{"compound": "Ba₂FeTe₃", "space_group": "#62", "method": "r²SCAN+rVV10", "E_f [eV atom⁻¹]": -1.40}